{"compound": "antifluorite Rb2Se", "space_group": "Fm-3m", "method": "r2SCAN", "lattice constant a [Å]": 8.052, "density [g/cm³]": 3.179, "mean distance to the nearest neighbour [Å]": 3.487, "lab value": "a = 8.01 Å (cubic), density = 3.22 g/cm³ (cubic, 298 K)"}
{"compound": "ordered In0.5Ga0.5Se", "space_group": "R3m", "system": "two-dimensional structure, 2 layers", "method": "PBE+D3(BJ)", "cleavage energy [J/m²]": 0.32}
{"compound": "ordered Cd0.8Hg0.2S", "space_group": "R3m", "method": "PBEsol", "volume [Å³ per atom]": 24.9}
{"compound": "potassium iodide (KI)", "space_group": "Fm-3m", "method": "PBEsol", "static dielectric constant": 5.4, "lab value": "static permittivity = 4.94 (NaCl structure)"}
{"compound": "Ni3Au3Sn2", "space_group": "R-3m", "system": "+0.75% biaxial strain in the (11-20) plane", "method": "r2SCAN", "density of states within about 0.2 eV of the Fermi level [states/eV per atom]": 0.439, "energy relative to the unstrained cell [meV/atom]": 0.315, "mean in-plane stress, positive in tension [GPa]": 0.423}
{"compound": "NbAsO4", "space_group": "Pna21", "method": "r2SCAN", "net magnetic moment [μB per atom]": 0.00}
{"compound": "Mg2Ni6B", "space_group": "Fm-3m", "method": "r2SCAN", "density [g/cm³]": 6.79, "cohesive energy [eV/atom]": 4.40, "states at Fermi level [per eV per atom]": 0.778}
{"compound": "LiCeO2", "space_group": "P21/c", "method": "r2SCAN+U", "calculated least direct gap [eV]": 1.40}